Calculated properties

Au/GaSb(100) Schottky contact
functional: r2SCAN with HSE06 band edges
remark: this method failed a lab check: a barrier's change between two contacts on one III–V crystal; this method failed a lab check: a barrier's change between two nitrides or other such compounds on Si or Ge
electron Schottky barrier: 0.437 eV
hole Schottky barrier: 0.100 eV
experiment: Au on GaSb: Schottky barrier for electrons 0.61 eV (300 K, n-type), Schottky barrier for holes 0.1 eV (excess group-V element expected at interface)

cubic Nb3Al2C(110) on a cubic BaSnO3(110) substrate
functional: r2SCAN+rVV10 with HSE06 band edges
remark: this method failed a lab check: a barrier's change between two metals on one substrate
electron Schottky barrier: -0.411 eV
hole Schottky barrier: 3.00 eV

V3Sb/Si(110) Schottky contact
functional: r2SCAN with HSE06 band edges
remark: this method failed its lab check
electron Schottky barrier: 0.51 eV
hole Schottky barrier: 0.60 eV

orthorhombic TiSi(110) on a cubic GeTe(110) substrate
functional: r2SCAN+rVV10 with HSE06 band edges
remark: this method failed a lab check: a barrier's change between two metals on one substrate
electron Schottky barrier: 0.26 eV
hole Schottky barrier: 0.02 eV

monoclinic TaSb2(001) on a hexagonal SrAs(10-10) substrate
functional: r2SCAN+rVV10 with HSE06 band edges
remark: this method failed a lab check: a barrier's change between two metals on one substrate
electron Schottky barrier: 0.01 eV
hole Schottky barrier: 0.56 eV

CaWO4(112)–Fe(110) interface
functional: r2SCAN+rVV10 with HSE06 band edges
electron Schottky barrier: 1.24 eV

amorphous Zr0.7La0.3O1.13N0.48 on top of 4H-SiC
functional: r2SCAN with hybrid band edges
remark: a learned potential made the glass; this method failed a lab check: barrier for electrons
electron tunneling barrier: -0.39 eV

Sb(01-12)/1L-ZrS3
functional: r2SCAN+rVV10 with HSE06 band edges
remark: this method failed a lab check: a barrier's change between two contacts, against spectra
electron Schottky barrier: 0.121 eV
hole Schottky barrier: 1.903 eV

Fm-3m Pt(111) on F-43m InP(111)B
functional: r2SCAN+rVV10 with HSE06 band edges
remark: this method failed a lab check: a barrier's change between two metals on one substrate
electron Schottky barrier: 0.11 eV
hole Schottky barrier: 1.27 eV
experiment: Pt on InP: Schottky barrier for electrons 0.52 eV ((110) face, 300 K, n-type, chemically etched surface, I-V), Schottky barrier for holes 0.91 eV (in hydrogen)

LaOBr(001)–Pt3Sn(111) interface
functional: r2SCAN+rVV10 with HSE06 band edges
electron Schottky barrier: 2.11 eV

I4/mcm Mo5Ge3(100) on I-42m Zr3GeO8(001)
functional: r2SCAN+rVV10 with HSE06 band edges
remark: this method failed a lab check: a barrier's change between two metals on one substrate
electron Schottky barrier: 1.28 eV
hole Schottky barrier: 4.44 eV

MgCu2-type ZrW2(111) on an orthorhombic Ag2SeO4(001) substrate
functional: r2SCAN+rVV10 with HSE06 band edges
remark: this method failed a lab check: a barrier's change between two metals on one substrate
electron Schottky barrier: 0.35 eV
hole Schottky barrier: 1.68 eV

amorphous Ga0.6Sc0.4O1.5 on top of GaN
functional: r2SCAN with hybrid band edges
remark: a learned potential made the glass; this method failed a lab check: barrier for electrons
electron tunneling barrier: 1.024 eV

corundum-type Al2O3(0001)–NiAl(110) interface
functional: r2SCAN+rVV10 with HSE06 band edges
electron Schottky barrier: 4.59 eV

Im-3m Li(110) on P-1 Mg2V2O7(001)
functional: r2SCAN+rVV10 with HSE06 band edges
remark: this method failed a lab check: a barrier's change between two metals on one substrate
electron Schottky barrier: 0.30 eV
hole Schottky barrier: 3.92 eV

body-centered cubic Ta(110) on an orthorhombic MgB7(010) substrate
functional: r2SCAN+rVV10 with HSE06 band edges
remark: this method failed a lab check: a barrier's change between two metals on one substrate
electron Schottky barrier: 0.85 eV
hole Schottky barrier: 1.31 eV

Fe2P-type Pd2Si(11-21) on an orthorhombic NdRhO3(011) substrate
functional: r2SCAN+rVV10 with HSE06 band edges
remark: this method failed a lab check: a barrier's change between two metals on one substrate; 4f levels left out
electron Schottky barrier: 1.00 eV
hole Schottky barrier: 1.26 eV

tetragonal ZrSiSe(001) on a eulytine-type Bi4Ge3O12(100) substrate
functional: r2SCAN+rVV10 with HSE06 band edges
remark: this method failed a lab check: a barrier's change between two metals on one substrate
electron Schottky barrier: 1.37 eV
hole Schottky barrier: 3.21 eV

hexagonal Ti(10-10) on an orthorhombic Sr2Sn(100) substrate
functional: r2SCAN+rVV10 with HSE06 band edges
remark: this method failed a lab check: a barrier's change between two metals on one substrate
electron Schottky barrier: 0.0931 eV
hole Schottky barrier: 0.435 eV

NaF(001)–RuAl(110) interface
functional: r2SCAN+rVV10 with HSE06 band edges
electron Schottky barrier: 3.73 eV

HfGa3/AlN(0001) Schottky contact
functional: r2SCAN with HSE06 band edges
remark: this method failed its lab check
electron Schottky barrier: 2.46 eV
hole Schottky barrier: 3.14 eV

BaSi/AlN(0001) Schottky contact
functional: r2SCAN with HSE06 band edges
remark: this method failed its lab check
electron Schottky barrier: 1.83 eV
hole Schottky barrier: 3.78 eV

Sr/α-Ga2O3(0001) Schottky contact
functional: r2SCAN with HSE06 band edges
remark: this method failed its lab check
electron Schottky barrier: -0.17 eV
hole Schottky barrier: 4.80 eV

YGa/InAlAs2(001) Schottky contact
functional: r2SCAN with HSE06 band edges
remark: this method failed its lab check
electron Schottky barrier: 0.34 eV
hole Schottky barrier: 1.02 eV

tetragonal ZrSiSe(001) on a cubic YN(100) substrate
functional: r2SCAN+rVV10 with HSE06 band edges
remark: this method failed a lab check: a barrier's change between two metals on one substrate
electron Schottky barrier: 0.72 eV
hole Schottky barrier: 0.34 eV

amorphous Ti0.8Mg0.2O1.8 on top of 4H-SiC
functional: r2SCAN with hybrid band edges
remark: a learned potential made the glass; this method failed a lab check: barrier for electrons
electron tunneling barrier: -0.355 eV

VTe2/1L-WSSe (S side down)
functional: r2SCAN+rVV10 with HSE06 band edges
remark: this method failed a lab check: a barrier's change between two contacts, against spectra
electron Schottky barrier: 0.85 eV
hole Schottky barrier: 1.08 eV

body-centered cubic W(110) on an orthorhombic YAlO3(001) substrate, lattice match 3
functional: r2SCAN+rVV10 with HSE06 band edges
remark: this method failed a lab check: a barrier's change between two metals on one substrate
electron Schottky barrier: 3.20 eV
hole Schottky barrier: 4.16 eV

tetragonal MoSi2(001) on a cubic SrSe(100) substrate
functional: r2SCAN+rVV10 with HSE06 band edges
remark: this method failed a lab check: a barrier's change between two metals on one substrate
electron Schottky barrier: 0.866 eV
hole Schottky barrier: 2.07 eV

amorphous Al0.6Mg0.4O1.3 on top of GaN
functional: r2SCAN with hybrid band edges
remark: a learned potential made the glass; this method failed a lab check: barrier for electrons
electron tunneling barrier: 1.781 eV

Li2O(111)–W(110) interface
functional: r2SCAN+rVV10 with HSE06 band edges
electron Schottky barrier: 4.84 eV

tetragonal NbPd3(001) on a tetragonal Hg2GeSe4(001) substrate
functional: r2SCAN+rVV10 with HSE06 band edges
remark: this method failed a lab check: a barrier's change between two metals on one substrate
electron Schottky barrier: 0.34 eV
hole Schottky barrier: 0.78 eV